First-principles data

tetragonal RbKTe (P4/nmm) by HSE06, on r2SCAN+rVV10's cells => slope of the HSE06 band gap with pressure 153 meV per GPa, HSE06 gap's slope with the logarithm of the volume -2.16 eV